DFT results

When zinc molybdenum oxide (space group No. 15) is calculated with DFT-HSE06, the ε∞ is 4.29, the refractive index is 2.07, the refractive index anisotropy (Δn) is 0.321, the reflectance in the transparent region below the gap is 0.122 and the electronic part of the polarisability (αel) is 8.75 Å³ per formula unit.